DFT results

## Co2NiSe6 (C2/m, #12)
r²SCAN+rVV10 results
Ni 3d partial density of states at the Fermi level per eV per Ni atom: 0.20
Co 3d partial density of states at the Fermi level per eV per Co atom: 0.50
Se 4p partial density of states at the Fermi level per eV per Se atom: 0.41